Computed values

MACE-MPA-0 (machine-learned potential) predicts that TaCoRu (P63/mmc) has a cell volume per atom of 14.1 Å^3/atom.

r2SCAN gives BiPd4As (P2_1/m) a nearest-neighbour Pd–As distance of 2.41 Å and a nearest-neighbour Pd–Bi distance of 2.81 Å.

HSE06 with spin–orbit coupling predicts that Al0.1875Ga0.8125N/In0.1875Al0.4375Ga0.375N on Al0.1875Ga0.8125N(10−10) (remark: this method failed a lab check: barrier for holes) has a valence band step from In0.1875Al0.4375Ga0.375N to Al0.1875Ga0.8125N of -0.0400 eV.

r2SCAN gives Ti6CON (P42nm) an average interband ε₂ between 800 and 2500 nm of 27.

r2SCAN gives CuTlFrF6 (Imma) an average electron effective mass of 1.70 m_e.

r2SCAN+U predicts that NpFeK2O6 (Fm-3m) has a calculated electronic band gap of 0.80 eV.

r2SCAN predicts that Ba3Pt2Zn9 (Immm) has a Ba 5d projected DOS at the Fermi level (states/eV per Ba atom) of 0.82, a Pt 5d projected DOS at the Fermi level (states/eV per Pt atom) of 0.21 and a Zn 3d projected DOS at the Fermi level (states/eV per Zn atom) of 0.008.

PBEsol predicts that HfCuF6 (P-3) has a maximum local spin moment of 0.881 μ_B and an E − E(R-3 ordering) of 124.9 meV atom⁻¹.

r2SCAN+rVV10 predicts that CsLa2AgS4 (Cmcm) has a shear modulus of elasticity of 24.3 GPa, a Young's modulus (Y) of 62.5 GPa, a Poisson's ratio ν of 0.29, a D_calc of 4.78 g cm⁻³, a modulus of hydrostatic compression of 49.1 GPa and a universal anisotropy index A^U of 0.36.

HSE06 with spin–orbit coupling gives holes in Sn4SeS3 (Pm) a highest power factor normalised by the relaxation time at 300 K of 6.1 ×10¹⁰ W/(m K² s) and a highest power factor normalised by the relaxation time at 900 K of 29 ×10¹⁰ W/(m K² s).

HSE06, as a correction to r2SCAN+rVV10 predicts that the (0001) InGeTe3 surface (R-3) has a surface ionization potential from the HSE06 hybrid functional of 5.41 eV and an electron affinity χ of the lowest-energy surface calculated with HSE06 of 4.46 eV.

HSE06 with spin–orbit coupling predicts that AuSbO3 (C2/m) has a thermoelectric power of the undoped crystal along its least conducting principal axis at 300 K of -271 μV K⁻¹, a thermoelectric power of the undoped crystal along its least conducting principal axis at 600 K of -154 μV K⁻¹ and a thermoelectric power of the undoped crystal along its least conducting principal axis at 900 K of -118 μV K⁻¹.

G0W0@r2SCAN gives GaAl4As5 (I-4) (start: r²SCAN) a minimum over k of E_c(k) − E_v(k) in r2SCAN-based G0W0 of 2.91 eV and a minimum direct gap minus fundamental gap from G0W0 on top of r2SCAN of 0.51 eV.

r2SCAN predicts that AlCoSi (F-43m) has a bulk modulus B_0 of 160 GPa.

r2SCAN predicts that Rh2Cr (Cmcm) has a D(E) averaged from about 0.2 eV below to about 0.2 eV above E_F of 0.851 states/eV per atom.

r2SCAN with HSE06 band edges predicts that interstitial Mg in MgTi2O2(PO4)2 (P21/c) (remark: further charges may be stable) has a zero-phonon transition energy for hole capture by the q = +1 defect of 3.41 eV, a lattice relaxation energy for hole capture by the +1 charge state of 0.64 eV, a mean phonon energy ħω for hole capture at q = +1 of 105 meV, a lower bound on the electron–phonon coupling strength (Huang–Rhys S) for hole capture at defect charge +1 of 6.1, a crossing-point barrier for nonradiative multiphonon hole capture by the center in charge state +1 of 2.98 eV and a vertical emission energy for radiative hole capture by the +1 state of 2.77 eV.